DFT results

According to r²SCAN, Sn3Si3Bi [P-3] has a total spin moment per formula unit of 0.00 μB. At the r2SCAN+rVV10 level, lithium metaborate [No. 36] shows a net moment of 0.00 μB/formula unit. According to r²SCAN, Ga2HfO5 [Cmc21] has a M_tot of 0.00 μB per formula unit. At the HSEsol level, CdMnSSe [R3m] shows a net magnetic moment of 0.00 μB per formula unit. At the r2SCAN+D3(BJ) level, HfTiCl6 [P-31m] (remark: doubtful: the k-mesh, or the interpolation on it, may be too coarse; another spin order may be lower) shows a total spin moment of 0.57 μB per formula unit. At the r²SCAN level, RbAu₄Sn₅ [No. 187] shows a magnetic moment per formula unit of 0.00 μB. According to r2SCAN+rVV10, MnNi₄Ge [No. 12] has a total magnetic moment of 0.00 μB/formula unit. At the GGA-PBE level, KMoIn₂F₆ [No. 225] (remark: another spin order may be lower) shows a magnetic moment of 3.0 μB/formula unit. According to r2SCAN+U, Ca₃VO₄ [No. 65] has a net magnetic moment of 0.00 μB/formula unit. At the r²SCAN level, SrYMg₂Ni₈ [No. 160] shows a net moment m per formula unit of 1.99 Bohr magnetons. At the r2SCAN+rVV10 level, orthorhombic caustic soda shows a magnetic moment of 0.00 μB/formula unit. At the r²SCAN level, LaRuMnSi₂ [No. 5] (remark: another spin order may be lower) shows a magnetic moment of 3.08 μB/formula unit.